Formula	Space group	System	Theory	Remark	Result	observed
alpha-LiFeO2-type lithium indium oxide	-	+2.4% biaxial strain in the (001) plane	LDA+SOC	doubtful	hole conductivity effective mass (directional harmonic mean) 1.343 m₀	-
antifluorite Rb2Te	Fm-3m	-	PBEsol	doubtful	hole conductivity effective mass (directional harmonic mean) 2.164 m₀	-
ceria (CeO2)	Fm-3m, No. 225	-0.75% biaxial strain in the (001) plane	MS2	doubtful	hole conductivity effective mass (directional harmonic mean) 1.389 m₀	-
half-Heusler TiNiGe	-	-	LDA	-	hole conductivity effective mass (directional harmonic mean) 0.884 m₀; Hill shear modulus 96.15 GPa; Hill-averaged Young's modulus 243.7 GPa; stiffness matrix element C11 286.4 GPa; stiffness matrix element C12 118.7 GPa	-
GeHfO4	F-43m	-	PBE	doubtful	hole conductivity effective mass (directional harmonic mean) 2.648 m₀	-
TiSnS4	I-4, No. 82	on the lattice of ZrSnS4	PBEsol	-	hole conductivity effective mass (directional harmonic mean) 1.004 m₀	-
wurtzite boron phosphide	-	at 2 GPa	PBEsol	-	hole conductivity effective mass (directional harmonic mean) 0.364 m₀; Hill shear modulus 166.2 GPa; Hill-averaged Young's modulus 379.9 GPa; stiffness matrix element C11 424.5 GPa; stiffness matrix element C12 69.20 GPa	BP (F-43m) at ambient pressure: shear modulus = 136 GPa, Young's modulus = 324 GPa
W3S4Se2	Cm, No. 8	sheet, 2 layers	PBE+D3(BJ)	-	hole conductivity effective mass (directional harmonic mean) 0.971 m₀	-
Cd2Zn2Se2TeS	P3m1, No. 156	1 + 1 superlattice	PBEsol	-	hole conductivity effective mass (directional harmonic mean) 0.193 m₀	-
InAl2P2Sb	I-4m2, No. 119	-	RPBE	-	hole conductivity effective mass (directional harmonic mean) 0.202 m₀	-
Ge2Si3	Cm, No. 8	at 3 GPa	PBE	-	hole conductivity effective mass (directional harmonic mean) 0.169 m₀	-
Al5BN6	P31m, No. 157	-	PBEsol	-	hole conductivity effective mass (directional harmonic mean) 0.699 m₀; Hill shear modulus 134.5 GPa; Hill-averaged Young's modulus 335.6 GPa; highest phonon frequency at q = 0 for the cell used in the calculation 814.5 cm^-1; mixing enthalpy with respect to P63mc AlN and P63mc BN 108.6 meV per atom; isotropic Poisson ratio (VRH) 0.248	-